Computed values

## triclinic CdAl2SeTe3 (P1), +3% uniaxial strain along [010]
DFT-r2SCAN results
wavenumber of the lowest-lying optical phonon at the Brillouin zone centre (negative if imaginary): 52.80 cm^-1
relative permittivity ε_r (electronic contribution, averaged over directions): 6.653
orientationally averaged refractive index in the long-wavelength limit: 2.579

## hexagonal W2AlC (P63/mmc)
PET-MAD-S 1.6 (machine-learned potential) results
wavenumber of the lowest-lying optical phonon at the Brillouin zone centre (negative if imaginary): 51.74 cm^-1

## YCoP2 (I-4m2)
DFT-HSE06 results
wavenumber of the lowest-lying optical phonon at the Brillouin zone centre (negative if imaginary): 170.1 cm^-1

## trigonal HgZn2SeTe2 (P3m1)
Stillinger-Weber (force field) results
wavenumber of the lowest-lying optical phonon at the Brillouin zone centre (negative if imaginary): 42.09 cm^-1

## tetragonal hafnium titanate (HfTiO4) (I41md), +2.4% uniaxial strain along [001]
DFT-HSE06 results
wavenumber of the lowest-lying optical phonon at the Brillouin zone centre (negative if imaginary): -66.40 cm^-1

## anatase HfO2 (I41/amd), at 6 GPa
optB88-vdW results
wavenumber of the lowest-lying optical phonon at the Brillouin zone centre (negative if imaginary): 115.4 cm^-1

## FrGaO2 (I-42d), on the lattice of FrInO2
PET-MAD-S 1.6+D3(BJ) (machine-learned potential) results
remark: doubtful
wavenumber of the lowest-lying optical phonon at the Brillouin zone centre (negative if imaginary): 42.29 cm^-1

## TaRh2Al3 (P4/mmm)
DFT-PBEsol results
wavenumber of the lowest-lying optical phonon at the Brillouin zone centre (negative if imaginary): 102.0 cm^-1

## orthorhombic Sc2HfN (Immm), +1.2% biaxial strain in the (001) plane
PET-OMat-S (machine-learned potential) results
wavenumber of the lowest-lying optical phonon at the Brillouin zone centre (negative if imaginary): 146.0 cm^-1

## chalcopyrite-type zinc tin antimonide, +0.75% biaxial strain in the (110) plane
DFT-r2SCAN results
wavenumber of the lowest-lying optical phonon at the Brillouin zone centre (negative if imaginary): 50.25 cm^-1

## tetragonal Ta2MoGa (P4/mmm)
DFT-HSE06 results
wavenumber of the lowest-lying optical phonon at the Brillouin zone centre (negative if imaginary): 114.6 cm^-1

## monoclinic Ta3VC2 (Pm)
DFT-PBEsol results
wavenumber of the lowest-lying optical phonon at the Brillouin zone centre (negative if imaginary): 133.0 cm^-1
λ_e-ph: 0.198
conduction-electron mean free path at 300 K: 12.29 nm